| compound | symmetry | case | method | remark | result |
|---|---|---|---|---|---|
| K2NiF4-type dibarium stannate | - | +0.8% uniaxial strain along [001] | PBEsol | without LO-TO splitting | highest zone-center phonon 613 cm⁻¹ |
| AcMg$_2$Pd$_2$ | P$\bar{3}$m1 | - | r2SCAN | - | density 6.59 g/cm³; energy above competing phases 141 meV/atom; cohesive energy 3.57 eV/atom; states at Fermi level 0.31 per eV per atom |
| iron difluoride | Pbca | - | r2SCAN | - | theoretical band gap 1.3 eV |
| tungsten(IV) sulfide | - | isolated sheet, two layers, parallel, S over S | PBE+D3(BJ) | - | binding energy of the two layers 0.355 J/m² |